Computed values

Compound	Symmetry	Functional	Result
monoclinic ZnCd$_{5}$O$_{6}$	C2/m	DFT-r2SCAN	elastic constant (C11) 231 GPa; elastic constant (C12) 118 GPa; elastic constant (C13) 116 GPa; elastic constant (C22) 222 GPa; elastic constant (C23) 112 GPa; elastic constant (C33) 229 GPa
Co2ScSnO6	R3	r2SCAN+U and HSE06	elastic constant (C11) 323 GPa; elastic constant (C12) 153 GPa; elastic constant (C13) 122 GPa; elastic constant (C33) 256 GPa; elastic constant (C44) 78.7 GPa; elastic constant (C14) 3.2 GPa
rhombohedral Ir$_{3}$Cu$_{3}$S$_{8}$	R$\bar{3}$m	DFT-r2SCAN	elastic constant (C11) 187 GPa; elastic constant (C12) 91.3 GPa; elastic constant (C13) 81.6 GPa; elastic constant (C33) 155 GPa; elastic constant (C44) 29.0 GPa; elastic constant (C14) 5.2 GPa
monoclinic SnIn$_{2}$SbTe$_{4}$	P2/m	r2SCAN+rVV10	elastic constant (C44) 36.5 GPa; elastic constant (C55) 35.9 GPa; elastic constant (C66) 23.9 GPa; elastic constant (C15) -16.7 GPa; elastic constant (C25) 17.0 GPa; elastic constant (C35) -0.7 GPa
orthorhombic SnAlCuS$_{4}$	Imma	DFT-r2SCAN	elastic constant (C44) 62.2 GPa; elastic constant (C55) 60.6 GPa; elastic constant (C66) 27.4 GPa
rhombohedral bismuth telluride	R$\bar{3}$c	r2SCAN+rVV10	elastic constant (C11) 52.7 GPa; elastic constant (C12) 34.8 GPa; elastic constant (C13) 37.2 GPa; elastic constant (C33) 53.0 GPa; elastic constant (C44) 13.2 GPa; elastic constant (C14) -2.9 GPa
tetragonal WNb$_{7}$	I4/mmm	DFT-r2SCAN	elastic constant (C11) 224 GPa; elastic constant (C12) 196 GPa; elastic constant (C13) 145 GPa; elastic constant (C33) 273 GPa; elastic constant (C44) 17.8 GPa; elastic constant (C66) 62.5 GPa
orthorhombic Zn$_{4}$AuCu$_{2}$Pt	Pmm2	DFT-r2SCAN	elastic constant (C44) 41.8 GPa; elastic constant (C55) 19.5 GPa; elastic constant (C66) 47.9 GPa
trigonal Zn$_{3}$Ag$_{6}$F$_{14}$	P3	DFT-r2SCAN	elastic constant (C11) 87.2 GPa; elastic constant (C12) 54.4 GPa; elastic constant (C13) 55.4 GPa; elastic constant (C33) 72.2 GPa; elastic constant (C44) 15.7 GPa; elastic constant (C14) 1.4 GPa
orthorhombic Bi$_{3}$Pd$_{2}$Sr$_{3}$	Cmcm	r2SCAN+rVV10	elastic constant (C44) 27.6 GPa; elastic constant (C55) 31.4 GPa; elastic constant (C66) 28.0 GPa
monoclinic CdAg$_{2}$GeTe$_{3}$Se	Cm	r2SCAN+rVV10	elastic constant (C46) 0.1 GPa
tetragonal Pd$_{5}$Sc$_{4}$Y	P4/mmm	DFT-r2SCAN	elastic constant (C11) 168 GPa; elastic constant (C12) 92.2 GPa; elastic constant (C13) 84.0 GPa; elastic constant (C33) 187 GPa; elastic constant (C44) 37.9 GPa; elastic constant (C66) 41.2 GPa
EuRu4Sb12	Im-3	DFT-r2SCAN	elastic constant (C11) 194 GPa; elastic constant (C12) 54.9 GPa; elastic constant (C44) 41.2 GPa
orthorhombic BiMg$_{2}$O$_{6}$P	Cmcm	DFT-r2SCAN	elastic constant (C11) 193 GPa; elastic constant (C12) 54.7 GPa; elastic constant (C13) 56.6 GPa; elastic constant (C22) 134 GPa; elastic constant (C23) 41.8 GPa; elastic constant (C33) 277 GPa
monoclinic Zn$_{3}$PdMg	P2$_{1}$/m	DFT-r2SCAN	elastic constant (C46) -11.4 GPa
orthorhombic Zn$_{8}$Au$_{2}$Mn	Immm	DFT-r2SCAN	elastic constant (C11) 177 GPa; elastic constant (C12) 74.8 GPa; elastic constant (C13) 102 GPa; elastic constant (C22) 108 GPa; elastic constant (C23) 88.3 GPa; elastic constant (C33) 115 GPa